DFT results

Mg5In2Sn [I4/mmm] was studied in r²SCAN, where its colour CIELAB (L*) equals 92, its colour CIELAB (a*) equals -1, its colour CIELAB (b*) equals -1 and its colour CIELAB (C*) equals 1.
Within r2SCAN+rVV10, Ac2Rh2I [P-6m2] is found to have a calculated band gap with spin-orbit coupling of 0.00 eV.
Within LDA, YbFe2O4 [R-3m] is found to have a magnetic moment of 0.0 μB/atom.
Li2Mg4Pd4GeSb3 [Cmm2] was studied in r2SCAN+rVV10, where its density equals 6.45 g/cm³, its energy above competing phases equals 38 meV/atom, its cohesive energy equals 3.53 eV/atom and its states at Fermi level equals 0.25 per eV per atom.
Within EAM (force field), CoCu3Ni4 [P4/mmm] is found to have an elastic constant C44 of 108.0 GPa, a Poisson's ratio (Hill average) of 0.290, a longitudinal speed of sound in a polycrystal of 5.315 km/s, a transverse speed of sound in a polycrystal of 2.888 km/s and an elastic Debye temperature of 427.9 K.
Within r²SCAN, K2BaCd2O4 [C2/m] is found to have an electron effective mass of 0.50 m_e.
Sr4BiO6 [R-3c] was studied in HSE, where its electronic permittivity equals 4.05, its refractive index equals 2.01, its birefringence equals 0.048, its reflectance below the gap equals 0.113 and its electronic polarisability equals 21.8 Å³ per formula unit.
AsTeSe [C2/m] was studied in r2SCAN+rVV10 shifted to the HSE06 gap, where its refractive index at long wavelengths equals 4.46, its electronic permittivity equals 19.9, its refractive index at 589 nm equals 4.78, its birefringence at long wavelengths equals 1.806, its birefringence at 589 nm equals 1.801 and its onset of direct absorption at 1 per μm equals 0.79 eV.